First-principles data

La3Pd7Si4 in C2/m was studied in r²SCAN, where its conventional cell volume (28 atoms) equals 519.4 Å³ and its volume per atom equals 18.55 Å³. orthorhombic Sc2InYN4 in Cmmm, No. 65 was studied in PBEsol, where its unit cell volume (16 atoms) equals 197.8 Å³. HfCoPtSi2 in I-4m2 was studied in PBEsol, where its cell volume V equals 142.6 Å³ and its number of atoms in the cell equals 10. MgNi2P2 in I4/mmm was studied in MACE-MPA-0 (machine-learned potential), where its cell volume (10 atoms) equals 133.6 Å³. trigonal MgAl2Ge2 in P-3m1, No. 164 was studied in PET-OMat-S (machine-learned potential), where its cell volume (Z = 1) equals 101.0 Å³. Within SevenNet-0 (machine-learned potential), cubic Ca3PH3 in Pm-3m, No. 221 is found to have a volume of the unit cell of 159.3 Å³, a number of atoms in the cell of 7 and a volume per atom of 22.76 Å³. Within r²SCAN, rhombohedral NiPt in R-3m, No. 166 is found to have a unit cell volume (hexagonal axes, 6 atoms) of 80.34 Å³. Within PET-OMat-S (machine-learned potential), Au2CdPbS4 in Pmn21 is found to have a unit cell volume (16 atoms) of 430.9 Å³. Within r²SCAN, trigonal SrPbCu2As2 in P-3m1, No. 164 is found to have a cell volume V (6 atoms) of 131.4 Å³. Within PBEsol, iodide of Millon's base (Hg2NI) is found to have a volume of the unit cell of 445.2 Å³ and a number of atoms in the cell of 16. Within PET-OMat-S (machine-learned potential), trigonal Ta3Mo2WN6 in P3, No. 143 is found to have a cell volume of 134.4 Å³, a number of atoms in the cell of 12 and a volume per atom of 11.20 Å³. Within r²SCAN, tetragonal Ca2Ir3CuGe4 in P-4m2, No. 115 is found to have a volume of the conventional unit cell (Z = 1) of 179.5 Å³. cubic MgBNi3 in Pm-3m, No. 221 was studied in vdW-DF2, where its cell volume V (5 atoms) equals 61.52 Å³. 1T-zirconium(IV) sulfide was studied in rVV10, where its cell volume V (Z = 1) equals 69.21 Å³. Ba2PtAuAs2 in P-6m2 was studied in PET-MAD-S 1.6 (machine-learned potential), where its volume of the unit cell equals 160.3 Å³ and its number of atoms in the cell equals 6. Within r²SCAN, Th2Se5 in Pbcn is found to have a volume of the unit cell of 692.2 Å³ and a number of formula units Z of 4. Within HISS, orthorhombic IrFeZn6 in Pmm2, No. 25 (remark: not the ground state) is found to have a unit cell volume of 111.5 Å³ and a number of formula units Z of 1. tetragonal Na2HCl in P4/mmm, No. 123 was studied in PET-OMAD-S (machine-learned potential), where its cell volume (4 atoms) equals 77.76 Å³ and its volume per atom equals 19.44 Å³. triclinic Na7Al3O8 in P-1, No. 2 was studied in r²SCAN, where its conventional cell volume (36 atoms) equals 457.9 Å³. Within r²SCAN, ullmannite nickel antimonide sulfide is found to have a cell volume of 208.9 Å³ and a number of formula units Z of 4. K2CaSn2S4 in C2/m was studied in r²SCAN, where its unit cell volume (Z = 2) equals 556.2 Å³. Within MACE-MPA-0 (machine-learned potential), orthorhombic Ti5Mn3In in Imm2, No. 44 is found to have a conventional cell volume of 270.5 Å³ and a number of formula units Z of 2. hexagonal Mg3Y3CuSi2 in P-62m, No. 189 was studied in PBEsol, where its cell volume equals 185.7 Å³ and its number of atoms in the cell equals 9. monoclinic WAu5 in P2/m, No. 10 was studied in r²SCAN (remark: doubtful: the cells may be in different spin or electronic states, so their differences needn't come from the stated change), where its volume of the unit cell (6 atoms) equals 103.3 Å³.